[MACE-MPA-0 (machine-learned potential)] PbWO₅ in Pm, No. 6: volume of the unit cell = 202.6 Å³, number of formula units Z = 2
[r²SCAN] LaAgSi in P-6m2: conventional cell volume (Z = 1) = 71.40 Å³